strontium hexaaluminate (SrAl₁₂O₁₉) by r²SCAN → basal-plane hole effective mass 1.2 m₀
tetragonal RbPmTe₄ in P4/nbm, #125 by r2SCAN+rVV10 → basal-plane hole effective mass 0.27 m₀, hole effective mass along the c axis 32 m₀
monoclinic KMoCl₆ in C2/c, #15 by r2SCAN+U+rVV10 → b-axis hole effective mass 9.3 m₀, m* of holes at 2° from the a-axis 10 m₀, m* of holes at 2° from the normal to (001) 29 m₀
monoclinic Cs₄Np₃Si₄O₁₇ in C2/m, #12 by r²SCAN → hole band mass in a direction inclined at 9° to [001] 13 m₀, hole effective mass at 9° from the normal to the bc plane 45 m₀